DFT results

Calculations on Li2ZrN2 (P-3m1) (for T = 300 K) with r2SCAN yield a median speed (heat carriers along the best direction) of 4.0 km/s and a median lifetime (heat carriers along the best direction) of 5.8 ps.
With r²SCAN+rVV10, we obtain for ordered Sr2PI0.5Br0.5 (R-3m) a distance to the next valence band of 0.00 eV.